Calculated properties

Within vdW-DF-cx, Cd4SSe2Te in Amm2 is found to have a mean atomic volume of 29 Å3/atom.

Within MACE-MPA-0 (machine-learned potential), zirconium nickel germanide (Zr$_2$NiGe) in P2$_1$/m, #11 is found to have a frequency of the lowest Γ-point optical mode (negative values denote imaginary frequencies) of 83.85 1/cm.

silver lead bromide (AgPb$_2$Br$_5$) in C2/c, #15 (pressurized to 1.5 GPa) was studied in PBEsol0+SOC, where its calculated lowest direct band-gap energy E$_{dir}$ equals 3.048 eV.

strontium silver telluride (SrAg$_2$Te$_2$) in Pnma, #62 was studied in r2SCAN+rVV10, where its energy above hull (E$_{hull}$) equals 44 meV/atom, its crystal binding energy relative to isolated atoms equals 3.48 eV per atom, its density ρ equals 6.55 g/cc and its SOC-corrected formation energy equals -0.814 eV per atom.

Within r2SCAN with HSE06 band edges, a copper-site vacancy in CuAlGeS$_4$ in I$\bar{4}$, #82 (in the growth limit that most favours this defect) is found to have a formation energy (charge 0, Fermi level at VBM) of 1.23 eV and a formation energy (charge -1, Fermi level at VBM) of 1.47 eV.

Within r2SCAN, Sc3Pd2Cu in P-3m1 is found to have a plasma frequency ω$_p$ of 5.21 eV, a root mean square (RMS) electron velocity on the Fermi surface of 5.29 ×10⁵ m/s, a product of electrical resistivity ρ and carrier mean free path λ of 10.0 ×10⁻¹⁶ Ω m², a ħω_p,min of 5.12 eV, a maximum plasma frequency of 5.25 eV and a best-axis ρλ of 9.76 ×10⁻¹⁶ Ω m².

Holes in the valence band of cesium lithium lead oxide (Cs$_2$Li$_{14}$Pb$_3$O$_{14}$) in Immm, #71 was studied in r2SCAN + spin-orbit coupling, where its maximum PF/τ at 300 K equals 9.6 ×10¹⁰ W/(m K² s), its maximum PF/τ at 600 K equals 17 ×10¹⁰ W/(m K² s) and its maximum PF/τ at 900 K equals 18 ×10¹⁰ W/(m K² s).

Within r2SCAN+U, V2Si4O11 in P-1 is found to have a mean atoms-in-molecules (AIM) charge on V of 1.99 e, a mean atoms-in-molecules (AIM) charge on Si of 3.34 e and a mean atoms-in-molecules (AIM) charge on O of -1.58 e.

Within MACE-MPA-0 (machine-learned potential), intermetallic HfNb$_9$ in P4/mmm, #123 is found to have a C$_{11}$ of 206.9 GPa, a C$_{12}$ of 111.1 GPa, a C$_{13}$ of 123.6 GPa, a C$_{33}$ of 240.8 GPa and a C$_{44}$ of -17.26 GPa.

Within r2SCAN+rVV10, C8H14CdO12 in P-1 is found to have an O 2p orbital occupancy per atom of 4.8 and an O 2p-band center vs. VBM (occupied states) of -3.17 eV.

lithium beryllium phosphide (LiBeP) in P4/nmm, #129 was studied in HSE06, where its magnetic moment per atom equals 0.0 μB per atom.

Within r2SCAN+rVV10, SmOBr in P4/nmm, #129 is found to have a hole self-trapping energy of 0.21 eV and a hole polaron level depth (ε$_{pol}$ − E$_{VBM}$) of 1.04 eV.

NiSi(101)/Si(111) interface with Bi substituted for Si (1.95×10¹⁴ cm⁻²) was studied in r2SCAN (remark: an idealized interface; this method failed its lab check), where its interfacial segregation energy (Si bulk reference) equals -1.02 eV, its energy of segregation to the interface from within NiSi equals -1.85 eV, its dopant energy difference (NiSi interior minus Si interior) equals 0.83 eV and its ΔSBH for electrons (doped − undoped) equals -0.01 eV.

Within HSE12+SOC, MoSi$_2$C$_3$ in P6$_3$mc, #186 is found to have a mean atomic volume of 11 Å3/atom.

CsGdPo$_2$ in R$\bar{3}$m, #166 was studied in r2SCAN+rVV10, where its ab-plane effective electron mass equals 0.54 m_e and its electron effective mass along c equals 0.83 m_e.

scandium rhodium beryllium boride (Sc$_2$Rh$_5$BeB$_2$) in P4/mbm, #127 was studied in r2SCAN, where its average Bader volume per Sc atom equals 9.5 Å3, its average Bader volume per Rh atom equals 17.6 Å3, its average Bader volume per Be atom equals 3.4 Å3 and its average Bader volume per B atom equals 7.3 Å3.

Within r2SCANh, calcium hafnium nitride (CaHfN$_2$) in R$\bar{3}$m, #166 is found to have a calculated minimum direct band gap of 2.30 eV, a calculated band gap with SOC of 1.41 eV, a density ρ of 7.89 g/cc and a formation energy with respect to competing phases of -188 meV/atom.

Within r2SCAN, sodium platinum uranium sulfide (NaPtUS$_3$) in Cmcm, #63 is found to have a splitting between the top valence band and the next same-spin band of 0.00 eV.

Within r2SCAN, strontium palladium germanide (SrPd$_2$Ge$_2$) in I4/mmm, #139 is found to have a phonon free energy at 50 K of 22 meV/atom, a phonon free energy at 100 K of 16 meV/atom, a phonon free energy at 200 K of -9 meV/atom, a phonon free energy at 298 K of -46 meV/atom, a phonon free energy at 600 K of -202 meV/atom and a phonon free energy at 1000 K of -470 meV/atom.

The (10-11) surface of LaZnAsO in R-3m (ending in Zn over As and O) was studied in r2SCAN, where its surface LUMO depth below the bulk conduction band minimum equals 0.57 eV and its direction-averaged surface stress (tensile positive) equals 0.3 N/m.

Within r2SCAN, scandium zirconium oxide (Sc$_4$ZrO) in C2/c, #15 is found to have a mean atomic volume of 20 Å3/atom.

Negative charge carriers (e⁻) in cesium rhenium oxide (Cs$_3$ReO$_5$) in Cmcm, #63 was studied in r2SCAN + spin-orbit coupling, where its Seebeck coefficient (1e+18 cm⁻³ doping, 900 K) equals -749 μV K⁻¹, its Seebeck coefficient (1e+19 cm⁻³ doping, 900 K) equals -551 μV K⁻¹, its Seebeck coefficient (1e+20 cm⁻³ doping, 900 K) equals -352 μV K⁻¹ and its Seebeck coefficient (1e+21 cm⁻³ doping, 900 K) equals -154 μV K⁻¹.

Within r2SCAN, Sr2NiPtN in P4/mmm is found to have a real part of the dielectric constant at a wavelength of 633 nm of 6.3 and an ε″(633 nm) of 11.

Within r2SCAN+U, V2MoO6 in P21/c is found to have a compression modulus of 241 GPa.